First-principles data

| formula | symmetry | system | method | remark | result |
|---|---|---|---|---|---|
| BaAu2SnSe3S | P1, #1 | - | r2SCAN+rVV10 and r2SCAN | signs depend on the cell's orientation | piezoelectric strain tensor component d21 -5.3 pC/N; piezoelectric strain tensor component d22 -1.0 pC/N; piezoelectric strain tensor component d23 5.0 pC/N; piezoelectric strain tensor component d24 1.7 pC/N; piezoelectric strain tensor component d25 1.8 pC/N; piezoelectric strain tensor component d26 -4.5 pC/N |
| Mg2HfZr2 | I4/mmm, #139 | - | r2SCAN | - | bulk modulus B0 68 GPa |
| Cu3Rh2IrO6 | C2/m, #12 | - | r2SCAN | - | E_f -0.72 eV atom⁻¹ |
| Li2AlH5 | P4/mmm | - | LDA | - | hole effective mass (harmonic mean over directions) 0.710 m_e |
| La3Mg5 | Cmmm, #65 | - | r2SCAN | - | unscreened Drude plasma frequency ħω_p 2.49 eV; minimum Drude plasma frequency over polarization directions 2.05 eV; first (lowest) plasmon energy 10.61 eV; plasmonic FOM (−Re ε/Im ε) at 633 nm 0.36; total solar absorptance of an opaque surface 39 %; VLT (10 nm film) 28 % |
| In4P2AsSb | P3m1, #156 | - | vdW-DF2 | - | frequency of the lowest Γ-point optical mode (negative values denote imaginary frequencies) 29.96 cm⁻¹ |
| C10H13ClN2O4S | C2/m, #12 | - | r2SCAN with spin–orbit coupling | - | Eg (r2SCAN+SOC) 3.32 eV |
| SrAu3 | Pmmm, #47 | - | r2SCAN | - | energy width ΔE of the hyperbolic window 0.00 eV; mean ε2 over 800–2500 nm (interband only, no Drude term) 7.0 |
| BiNbSe | C2/m, #12 | - | r2SCAN | - | CIELAB lightness L* 74; a* coordinate in CIELAB color space -2; CIE b* -2; CIE 1976 a,b chroma 3 |
| MgAuCuGa | F-43m | - | PBEsol | - | E_f -0.27 eV atom⁻¹ |
| A15 Nb3Ir | - | - | r2SCAN | - | 11 component of the elastic stiffness tensor in Voigt notation 449 GPa; 12 component of the elastic stiffness tensor in Voigt notation 126 GPa; 44 component of the elastic stiffness tensor in Voigt notation 85.7 GPa |
| skutterudite iridium triphosphide | - | Ge_P center, growth conditions most conducive to defect formation | r2SCAN with HSE06 band edges | - | defect formation energy E^f for a mid-gap Fermi level -0.21 eV |
| Ti3PtCo2 | P4/mmm | - | BLYP | doubtful: it includes the strain energy of another functional's geometry | E_f -0.52 eV atom⁻¹ |
| Sr2CaO3 | P-3m1, #164 | 300 K | r2SCAN | - | frequency at 50% cumulative lattice thermal conductivity for 100 nm grains 103 cm⁻¹; frequency at 90% cumulative lattice thermal conductivity for 100 nm grains 256 cm⁻¹ |
| W2NiIr9 | P4/mmm | - | r2SCAN | - | G-modulus 210 GPa; Young's modulus E 525 GPa; lateral contraction ratio ν 0.25; calculated density 21 g cm⁻³; bulk modulus −V(∂P/∂V) 348 GPa; elastic anisotropy index Aᵁ 0.22 |
| Ti2MnIr | P4/mmm, #123 | - | r2SCAN | - | bulk modulus B0 225 GPa |
| BaSrOTe | P4/nmm, #129 | - | r2SCAN+rVV10 | - | n(Te 5p) per atom summed over filled states 5.3; mean energy of the filled tellurium 5p states measured from the valence band edge -0.98 eV |
| CaBi2O4 | Fdd2, #43 | - | r2SCAN shifted to the HSE06 gap | - | real part of the refractive index for E ∥ a at 589 nm 2.64; nb(589 nm) 2.66; refractive index along the c axis at 589 nm 2.45 |
| HgGa4Sb4Te | R3m, #160 | 300 K | r2SCAN+rVV10 | - | heat-carrier mean free path (median) 24 nm; median speed of heat-carrying phonons 1.7 km s⁻¹; median phonon scattering time for heat-carrying modes 14 ps |
| C11H16Cl2N2O2Zn | P-1, #2 | - | r2SCAN+rVV10 | - | electron effective mass me* at 2° to [110] 4.2 m_e |
| Sc2NbO5 | Cmcm, #63 | - | r2SCAN | - | calculated density 4.14 g cm⁻³; formation energy with respect to competing phases 91 meV/atom; atomisation energy per atom 6.98 eV atom⁻¹ |
| BaGaSnH | P3m1, #156 | - | r2SCAN with spin–orbit coupling | The undoped crystal's own electrons and holes change the coefficient by 10 μV/K or more up to 10¹⁸ per cm³ at 600 K and up to 10¹⁹ at 900 K, and the second set's often at heavier doping and lower temperature too. Those values hang on the gap, and on giving electrons and holes the same relaxation time. r2SCAN usually makes a gap too narrow. HSE06 gives these bands a gap of 0.69 eV | ni(300 K) 2.3e+14 per cm³; ni(600 K) 7.7e+16 per cm³; ni(900 K) 1.1e+18 per cm³ |
| La3Zn2Sb3O14 | R-3m, #166 | - | HSE06 | - | theoretical band gap Eg 4.00 eV |
| Sr3In2Ge | Cmcm, #63 | - | r2SCAN | - | real part of the dielectric function at 633 nm 4.8; imaginary part of the dielectric function at 633 nm 18 |
| Pd8PtSb2 | Immm, #71 | - | r2SCAN | - | 11 component of the elastic stiffness tensor in Voigt notation 215 GPa; 12 component of the elastic stiffness tensor in Voigt notation 147 GPa; 13 component of the elastic stiffness tensor in Voigt notation 151 GPa; 22 component of the elastic stiffness tensor in Voigt notation 180 GPa; 23 component of the elastic stiffness tensor in Voigt notation 144 GPa; 33 component of the elastic stiffness tensor in Voigt notation 203 GPa |
| Ag2HgSnTe3S | Cm, #8 | 300 K | r2SCAN+rVV10 | - | cubic anharmonic force as a percentage of the harmonic force at classical thermal displacements 26; four-phonon percentage of the total scattering rate of heat-carrying phonons 38; wave-like tunneling share of κL in percent 24 |
| Zn3AsIBr2 | Pm | - | r2SCAN+rVV10 | - | mean net atomic charge of Zn from Bader analysis 0.76 e; mean net atomic charge of As from Bader analysis -0.76 e; mean net atomic charge of I from Bader analysis -0.42 e; mean net atomic charge of Br from Bader analysis -0.55 e |
| NiSnSbO6 | C2/c, #15 | - | r2SCAN+U | - | cell volume per atom 11.5 Å³ per atom |
| cubic Laves phase YCo2 | Fd-3m | - | r2SCAN | - | unscreened Drude plasma frequency ħω_p 3.12 eV; first (lowest) plasmon energy 14.07 eV; plasmonic FOM (−Re ε/Im ε) at 633 nm 0.00; total solar absorptance of an opaque surface 40 %; VLT (10 nm film) 17 %; mean ε2 over 800–2500 nm (interband only, no Drude term) 40 |
| K2NbBr6 (potassium hexabromoniobate(IV)) | P2_1/c, #14 | - | r2SCAN+rVV10 | - | closest Nb–Br contact distance 2.56 Å; closest K–Br contact distance 3.28 Å |
| Rb2LiAlBi2 | Ibam, #72 | - | HSE06 with spin–orbit coupling | - | σa/τ (undoped, 300 K) 3.1e-05 ×10¹⁸ per Ω m s; σa/τ (undoped, 600 K) 0.016 ×10¹⁸ per Ω m s; σa/τ (undoped, 900 K) 0.17 ×10¹⁸ per Ω m s; intrinsic b-axis conductivity per unit relaxation time (σb/τ) at T = 600 K 0.0080 ×10¹⁸ per Ω m s; intrinsic b-axis conductivity per unit relaxation time (σb/τ) at T = 900 K 0.054 ×10¹⁸ per Ω m s |
| Ba8Al10O5(BO3)12 | P-1 | K on Ba's site, site 2i at 0.28 0.45 0.86 | r2SCAN with HSE06 band edges | further charges may be stable | charge-state transition level (0/1-) referenced to the VBM 1.86 eV; charge-state transition level (0/1-) under the CBM 4.39 eV |